Compound; Symmetry; Case; Theory; Surface electron affinity χ [eV]
2H delafossite silver aluminate; -; (10-10) face, film thickness 7.5 Å; HISS; 3.06
ordered HgS0.5Te0.5; I-42d; (110) face, film thickness 4.4 Å; N12-SX; 3.49
Mg2InSbN4; Pmn2_1; (110) face, terminated by InN over MgN, from the bulk band edges; r²SCAN; 3.66
AgTi4(PO4)6; P-1; (100) surface, ending in AgO (out of AgO2) over O, from the bulk band edges; r²SCAN; 7.40